Simulation summary

Compound  Symmetry  Method  Result
Tl3Mn2PaS6  C2/m  r²SCAN  electron effective mass at 8° from the c axis 0.63 m₀; effective electron mass at 8° to the a* axis 1.2 m₀; effective electron mass in the b direction 1.2 m₀
C$_9$H$_8$O$_2$S  P2$_1$  r2SCAN+rVV10  electron effective mass along a direction 6° from [100] 1.7 m₀; electron effective mass m$_e$* at 6° from the (001) normal 7.4 m₀; effective electron mass in the b direction 11 m₀
Sr$_4$Ca$_3$MnO$_8$  R-3m  r2SCAN+U  effective mass of electrons in the (001) plane 0.65 m₀; electron effective mass along the c axis 0.68 m₀
Na$_4$Au$_2$BiAs  Amm2  r²SCAN  effective electron mass in the a direction 0.088 m₀; effective electron mass in the b direction 0.42 m₀; electron effective mass along the c axis 0.86 m₀
Y$_4$AlSiO$_8$N  P2$_1$/c  r²SCAN  conduction-band effective mass at 14° from [10−1] 0.65 m₀; electron mass transverse to that direction 0.56 m₀
Na$_2$MoTe$_4$O$_{12}$  C2/c  r²SCAN  electron effective mass m$_e$* at 12° from the (001) normal 3.5 m₀; effective electron mass in the b direction 4.3 m₀; electron effective mass along a direction 12° from [100] 20 m₀
Cu$_2$MgSe$_2$  P2$_1$  r²SCAN  effective electron mass in the b direction 0.17 m₀; conduction-band effective mass at 18° from [101] 0.18 m₀; electron effective mass along a direction 34° from [100] 0.37 m₀
Sr3VN3  Cmcm  r²SCAN  electron effective mass along the c axis 0.68 m₀; effective electron mass in the b direction 0.94 m₀; effective electron mass in the a direction 4.0 m₀
CuAuF$_5$  C2/c  r2SCAN+rVV10  conduction-band effective mass at 11° from [101] 7.4 m₀; effective electron mass in the b direction 8.2 m₀; conduction-band effective mass at 13° from [10−1] 50 m₀
Ca$_2$B$_2$O$_5$  P2$_1$/c  r²SCAN  electron effective mass along a direction 4° from [100] 0.45 m₀; effective electron mass in the b direction 0.61 m₀; electron effective mass m$_e$* at 4° from the (001) normal 0.67 m₀
Bi2S6O21  P-1  r2SCAN+rVV10  conduction-band effective mass 23° off the ac-plane normal 1.2 m₀; conduction-band effective mass at 19° from [011] 4.1 m₀; effective electron mass at 8° to the a* axis 6.6 m₀
Ca$_2$VO$_4$  I-42d  r2SCAN+U  effective mass of electrons in the (001) plane 5.3 m₀; electron effective mass along the c axis 3.0 m₀
K$_3$Al$_4$(PO$_4$)$_2$F$_9$  P2$_1$/m  r²SCAN  electron effective mass along a direction 15° from [100] 0.53 m₀; electron mass transverse to that direction 0.54 m₀
K$_3$AgSn$_3$Se$_8$  P4/nbm  r2SCAN+rVV10  effective mass of electrons in the (001) plane 0.78 m₀; electron effective mass along the c axis 0.37 m₀
CsRa2Cr2F11  I4/mmm  r2SCAN+U  effective mass of electrons in the (001) plane 9.9 m₀; electron effective mass along the c axis 3.4 m₀
CdPdO$_3$  R-3  r²SCAN  effective mass of electrons in the (001) plane 2.0 m₀; electron effective mass along the c axis 1.3 m₀
C$_{22}$H$_{14}$N$_2$  P-1  r2SCAN+rVV10  conduction-band effective mass at 13° from [111] 1.2 m₀; m$_e$* at 13° from b 2.4 m₀; conduction-band effective mass at 16° from [10−1] 4.5 m₀
K$_2$PbHgI$_4$  C2/m  r2SCAN+rVV10  effective electron mass in the b direction 0.26 m₀; conduction-band effective mass at 12° from [10−1] 2.5 m₀; conduction-band effective mass at 12° from [101] 6.0 m₀
HfGeSe$_6$  C2/m  r2SCAN+rVV10  electron effective mass at 7° from the c axis 0.12 m₀; effective electron mass in the b direction 0.15 m₀; effective electron mass at 7° to the a* axis 1.1 m₀
tetradymite-type Sb$_2$Te$_2$Se  R-3m  r2SCAN+rVV10  effective mass of electrons in the (001) plane 0.12 m₀; electron effective mass along the c axis 0.13 m₀
henmilite Ca2Cu[B(OH)4]2(OH)4  P-1  r²SCAN  electron effective mass along a direction 16° from [100] 4.4 m₀; electron effective mass at 14° from the c axis 8.3 m₀
Pa$_2$SCl$_8$  C2/m  r2SCAN+rVV10  effective electron mass in the a direction 8.3 m₀; effective electron mass in the b direction 13 m₀
V$_3$O$_5$F  P2/m  r2SCAN+U  electron effective mass m$_e$* at 18° from the (001) normal 1.9 m₀; effective electron mass in the b direction 3.3 m₀; electron effective mass along a direction 18° from [100] 37 m₀
MgMn$_4$O$_4$F$_6$  P1  r2SCAN+U  electron effective mass at 2° from the c axis 1.4 m₀; electron effective mass along a direction 2° from [100] 24 m₀